DFT results

Task: estimate the HSE06 result for Cs2RbFeCl6 (Fm-3m).
Answer: largest absolute integrated magnetization in any Fe atomic sphere 4.13 μ_B

Task: estimate the HSE06 result for Bi2Fe2Al2O9 (Pbam).
Answer: largest absolute integrated magnetization in any Fe atomic sphere 4.01 μ_B

Task: estimate the HSE06 result for Li2AgIrF8 (Cmmm).
Answer: largest absolute integrated magnetization in any Ag atomic sphere 0.57 μ_B, largest absolute integrated magnetization in any Ir atomic sphere 0.55 μ_B and largest absolute integrated magnetization in any F atomic sphere 0.11 μ_B

Task: estimate the HSE06 result for ZnCr2O6 (C2/m).
Answer: largest absolute integrated magnetization in any Cr atomic sphere 0.82 μ_B and largest absolute integrated magnetization in any O atomic sphere 0.12 μ_B

Q: What does HSE06 give for SrMnO(BO3) (Pnma)?
A: The largest absolute integrated magnetization in any Mn atomic sphere is 3.28 μ_B.

Task: estimate the HSE06 result for SnNb3(PO4)6 (R3).
Answer: largest absolute integrated magnetization in any Nb atomic sphere 0.48 μ_B

Task: estimate the HSE06 result for VF4 (vanadium(IV) fluoride) (Pmna).
Answer: largest absolute integrated magnetization in any V atomic sphere 0.75 μ_B

Task: estimate the HSE06 result for CsHgCrBr6 (P312).
Answer: largest absolute integrated magnetization in any Cr atomic sphere 2.92 μ_B

Task: estimate the HSE06 result for NiMn3O8 (R-3m).
Answer: largest absolute integrated magnetization in any Mn atomic sphere 2.69 μ_B

Q: What does HSE06 give for CaYV2O6 (P21)?
A: The largest absolute integrated magnetization in any V atomic sphere is 1.44 μ_B.

Q: What does HSE06 give for AgFeBr5 (C2/c)?
A: The largest absolute integrated magnetization in any Fe atomic sphere is 3.88 μ_B, the largest absolute integrated magnetization in any Ag atomic sphere is 0.24 μ_B and the largest absolute integrated magnetization in any Br atomic sphere is 0.16 μ_B.

Q: What does HSE06 give for ZnMn3O7·3H2O (R-3)?
A: The largest absolute integrated magnetization in any Mn atomic sphere is 2.62 μ_B.